{"compound": "Ba2AuO2F", "space_group": "R-3m", "method": "PET-OMAD-S (machine-learned potential)", "single-crystal elastic constant C44 [GPa]": 9.38, "νH": 0.402, "polycrystalline longitudinal sound velocity [km s⁻¹]": 2.980, "transverse elastic wave velocity in the polycrystal [km s⁻¹]": 1.207, "θD^el [K]": 145.1}
{"compound": "VCrFe4", "space_group": "F-43m", "method": "PBEsol", "remark": "doubtful", "single-crystal elastic constant C44 [GPa]": 150.3, "maximum local spin moment [μ_B]": 1.928, "νH": 0.224, "polycrystalline longitudinal sound velocity [km s⁻¹]": 6.881, "transverse elastic wave velocity in the polycrystal [km s⁻¹]": 4.106, "θD^el [K]": 605.5}